Calculated properties

PbPdIO6 (space group C2, monoclinic)
functional: r2SCAN meta-GGA
number of 5p electrons per iodine atom in filled states: 1.5
centroid of the occupied I 5p PDOS (E_VBM = 0): -7.49 eV
number of 2p electrons per oxygen atom in filled states: 4.8
centroid of the occupied O 2p PDOS (E_VBM = 0): -3.92 eV

epsilon1-Cu3Ge
functional: r2SCAN meta-GGA
number of 3d electrons per copper atom in filled states: 9.8
mean energy of the filled copper 3d states measured from the Fermi level: -3.44 eV
number of 4s electrons per germanium atom in filled states: 1.6
mean energy of the filled germanium 4s states measured from the Fermi level: -9.26 eV
number of 4p electrons per germanium atom in filled states: 3.5
mean energy of the filled germanium 4p states measured from the Fermi level: -4.35 eV